Calculated properties

crystal	space group	method	remark	result
LiAlH$_4$	P2$_1$/c	PBE0	-	magnetic moment per formula unit 0.00 μB
Co$_3$PtCu$_8$Al$_2$	Pm	PBEsol	another spin order may be lower	total spin moment per formula unit 4.57 μB
ScFe$_2$B$_2$	Cmmm	r2SCAN	-	net moment 0.00 μB per formula unit
Ba$_4$Ag	Fdd2	r2SCAN	-	magnetic moment 0.64 μB/formula unit
Ba3Co2Si2F4	I4/mmm	r2SCAN	-	magnetic moment 1.97 μB per formula unit
Cs$_2$NaPt$_3$IrTe$_6$	R$\bar{3}$m	r2SCAN+rVV10	-	magnetic moment per formula unit 0.00 μB
La2ZnO4	Pnma	HSE06	-	total magnetic moment 0.00 μB/formula unit
ReW$_3$S$_7$Te	P3m1	LDA	-	net magnetic moment per formula unit 0.00 μB
Gd3InN	Pm-3m	r2SCAN	-	net magnetic moment per formula unit 21.92 μB
Ag$_3$B$_5$O$_9$	P2$_1$2$_1$2$_1$	HSE06	-	magnetic moment 0.00 μB per formula unit
MgCdGe$_2$As$_4$	I$\bar{4}$	r2SCAN+rVV10	-	magnetic moment 0.00 μB/formula unit
Ba$_3$Ir$_2$O$_9$	P$\bar{3}$m1	HSE06	-	net moment per formula unit 0.00 μB
ScCu2Be	Fm-3m	r2SCAN	-	net magnetic moment 0.00 μB/formula unit
TlAg16Ga7B8O32	I-4	r2SCANh	-	magnetic moment 0.00 μB per formula unit
Mn$_4$Ni$_7$Sn$_6$	Im$\bar{3}$m	r2SCAN	-	total spin moment 18.39 μB/formula unit
BeSiO$_2$(SO$_4$)	P2$_1$2$_1$2$_1$	r2SCAN	-	total spin moment per formula unit 0.00 μB